Computed values

Within r²SCAN+SOC, Ru substituting for Al in B2 RhAl (Pm-3m) (6.25% Ru) (remark: doubtful) is found to have a net spin magnetic moment per cell of 3.491 μB and a maximum local spin moment of 2.134 μB. Sb(Pt) in PtS2O8 (C2/m, no. 12) (1 in 4) was studied in optB88-vdW, where its net spin magnetic moment per cell equals 1 μB and its maximum local spin moment equals 0.254 μB. Within PBEsol, a vanadium substitutional on Sn in a sheet of SnHf2Se6 (1 in 4) (remark: doubtful: the moment doesn't fit the electron count, so bands are partly filled on this k-mesh) is found to have a net spin magnetic moment per cell of 1.123 μB and a maximum local spin moment of 1.221 μB. Within PBEsol, Be(Ge) in cristobalite-type germanium oxide (P41212, no. 92) (1 in 8) is found to have a net spin magnetic moment per cell of 2 μB and a maximum local spin moment of 0.438 μB. Nb(V) in VP2O7 (P21, no. 4) (1 in 4) was studied in SOGGA, where its net spin magnetic moment per cell equals 4 μB and its maximum local spin moment equals 1.333 μB. Within WC, Si(In) in indium niobate (Pnc2, no. 30) (1 in 4) is found to have a net spin magnetic moment per cell of 1 μB and a maximum local spin moment of 0.435 μB. Pb(Cu) in CuKTe (P63/mmc, no. 194) (1 in 8) was studied in HSE06 (remark: doubtful), where its net spin magnetic moment per cell equals 0.500 μB and its maximum local spin moment equals 0.133 μB. Within AK13, Al substituting for Ta in wolframite-type ScTaO4 (P2/c) (1 in 4) is found to have a net spin magnetic moment per cell of 2 μB and a maximum local spin moment of 0.725 μB. V(Zn)^0 in Zn2MgO3 (P-3m1, no. 164) (24-atom cell) was studied in r2SCAN, where its net spin magnetic moment per cell equals 2 μB and its maximum local spin moment equals 0.277 μB. Li substituting for Si (site 1 of 2) in SiO2 (C2/m) (1 in 12) was studied in LDA, where its net spin magnetic moment per cell equals 1 μB and its maximum local spin moment equals 0.235 μB. Within r2SCAN, Sb substituting for W in NiWO4 (P2/c) (25% Sb) (remark: not the ground state) is found to have a net spin magnetic moment per cell of 7 μB and a maximum local spin moment of 1.656 μB. S(O) in CuBaO6I (P312, no. 149) (2.08% S) was studied in PBEsol (remark: doubtful: the cell isn't fully relaxed), where its net spin magnetic moment per cell equals 12 μB and its maximum local spin moment equals 0.901 μB.